Calculated properties

r²SCAN predicts that MnPtAuZn (space group P4mm) has a resistivity times mean free path along worst axis of 21.4 ×10⁻¹⁶ Ω m². PET-OMAD-S (machine-learned potential) gives monoclinic P2Se3 (space group No. 11) a bulk modulus of 19 GPa. optB86b-vdW gives tetragonal Mg2Pt9Ir (space group No. 123) a volume of 15.2 Å³/atom. r²SCAN predicts that rhombohedral Ti4WC5 (space group No. 166) has a field gradient Vzz (W) of -11.3 ×10²¹ V/m² and a field gradient's asymmetry (W) of 0.00.